First-principles data

When cubic Pt(110) on an orthorhombic YCuS2(001) substrate, lattice match 2 is calculated with r²SCAN+rVV10, the shortest distance across is 2.30 Å and the interface dipole is 0.407 eV. When hexagonal SrAg5(10-10) on a rhombohedral CuRhO2(01-12) substrate is calculated with r²SCAN+rVV10, the shortest distance across is 2.29 Å and the interface dipole is -1.73 eV. We ran r²SCAN+rVV10 on cubic NiMnSb(110) on a tetragonal AgGaSe2(101) substrate and found that its shortest distance across is 2.35 Å and its interface dipole is -0.23 eV. When Fm-3m Co2FeAl(111) on R-3m Ge4As2Te7(0001) is calculated with r²SCAN+rVV10, the shortest distance across is 2.58 Å and the interface dipole is -0.14 eV.